DFT results

When Th<sub>2</sub>B<sub>2</sub>C<sub>3</sub> in Pnnm is calculated with HSE06 with spin–orbit coupling, the intrinsic Seebeck coefficient along the a axis at 300 K is -13 μV/K, the intrinsic Seebeck coefficient along the a axis at 600 K is -22 μV/K, the intrinsic Seebeck coefficient along the a axis at 900 K is -27 μV/K, the Seebeck coefficient S<sub>b</sub> of the undoped material at 300 K is -11 μV/K, the Seebeck coefficient S<sub>b</sub> of the undoped material at 600 K is -17 μV/K and the Seebeck coefficient S<sub>b</sub> of the undoped material at 900 K is -16 μV/K.
We ran DFT-LDA on MgZrIrIn in F-43m (uniaxial strain ∥ [110]: +3%, transverse dimensions constant) and found that its ΔE vs. the undeformed cell is 12.07 meV/atom and its tension-positive uniaxial stress is 7.065 GPa.
When YAu8Al2 in C2/m is calculated with r2SCAN meta-GGA, the enthalpy of formation is -0.43 eV atom⁻¹.
When La<sub>4</sub>Ga<sub>3</sub>Ge in Pmm2 is calculated with r2SCAN meta-GGA, the average Bader volume of La is 26.8 Å^3, the average Bader volume of Ga is 28.5 Å^3 and the average Bader volume of Ge is 30.3 Å^3.
We ran r2SCAN meta-GGA on Ba2Ir3O8 in C2/m and found that its bulk modulus is 121 GPa.
We ran HSE06 hybrid DFT on Na<sub>2</sub>Cr<sub>2</sub>TiS<sub>6</sub> in C2/m and found that its calculated bandgap is 1.81 eV.
We ran r2SCAN meta-GGA on Ti<sub>4</sub>ZnN<sub>2</sub> in Cmcm and found that its ħω_p is 3.02 eV, its Fermi velocity v<sub>F</sub> (rms) is 3.56 ×10⁵ m/s, its product of electrical resistivity ρ and carrier mean free path λ is 19.8 ×10⁻¹⁶ Ω m², its min. plasma freq. is 1.96 eV, its ω<sub>p</sub>,max is 3.95 eV and its ρλ product along the best axis is 11.3 ×10⁻¹⁶ Ω m².
We ran r2SCAN+U on SrNi<sub>2</sub>F<sub>6</sub> in P-31m and found that its Λ<sub>50</sub> (r2SCAN+U phonon BTE, 300 K) is 20.9 nm and its relative weight of four-phonon processes in the scattering of heat-conducting phonons at 300 K (r2SCAN+U Boltzmann transport) is 9.5 %.
We ran DFT-LDA on a neutral Cu vacancy in CsLiCu2Br4 in I222 (32-atom cell) and found that its calculated largest gap near E<sub>F</sub> is 2.392 eV and its calculated E<sub>gap</sub> (HOMO-LUMO) is 0.000 eV.
We ran r2SCAN meta-GGA on Ca<sub>3</sub>PdGe<sub>3</sub> in Cmcm and found that its Ca 3d PDOS at E<sub>F</sub> (states/eV/Ca atom) is 0.23, its Pd 4d PDOS at E<sub>F</sub> (states/eV/Pd atom) is 0.26, its Ge 4s PDOS at E<sub>F</sub> (states/eV/Ge atom) is 0.047 and its Ge 4p PDOS at E<sub>F</sub> (states/eV/Ge atom) is 0.37.
We ran DFT (PBEsol) on Cr<sub>3</sub>GaTiSe<sub>8</sub> in R3m (parallel magnetic moments) and found that its electronic DOS in a window of about ±0.4 eV centered on the Fermi energy is 0.267 states/eV per atom, its spin polarization around the Fermi energy is 74.48 % and its maximum spin magnetic moment on a single atom is 2.807 μ_B.
We ran r2SCAN meta-GGA on the (0 1 -1) surface of Nb<sub>3</sub>S<sub>5</sub> in P1 (top layer Nb, then 5 S and, on the other side, top layer 5 S, then 5 Nb, 5 S and Nb) and found that its surface energy averaged over both terminations is 0.75 J m-2 and its directionally averaged mean tensile surface stress f is -0.5 N/m.